r²SCAN gives a dilute Sn solute in Hf5C4N (space group Immm) (remark: it replaces Hf) a heat of solution ΔH_sol at the solubility limit of 3.78 eV and a solute misfit volume of 1.9 Å³ per solute atom.
r²SCAN gives Al at infinite dilution in WC-type tantalum mononitride (remark: it replaces Ta) a heat of solution ΔH_sol at the solubility limit of 3.43 eV and a solute misfit volume of -2.1 Å³ per solute atom.